First-principles data

| compound | symmetry | case | theory | result |
|---|---|---|---|---|
| monoclinic zirconia | - | tantalum–magnesium defect pair (Ta_Zr–Mg_Zr) | HSE06 | spin magnetic moment in the -1 charge state 0 μ_B; spin magnetic moment in the -2 charge state 1 μ_B |
| Mg₂ZnCd₃Se₄Te₂ | Cm, monoclinic | - | evGW@r2SCAN | calculated band gap E_g 2.1 eV |